Crystal; Symmetry; Method; Net magnetic moment [μB/formula unit]
Pd2Cu9Au2Zn3Sb2; P-3m1; r2SCAN; 0.00
Cu3PdLa2; Pmma; r2SCAN; 0.00
L12 MnNi3; Pm-3m; LDA; 3.88
Ca3Pd3Al; Cmcm; r2SCAN; 0.00